AlCu2La2 [C2/c, no. 15] / DFT (r2SCAN) / resistivity–mean free path product along the worst axis: 27.3 ×10⁻¹⁶ Ω m²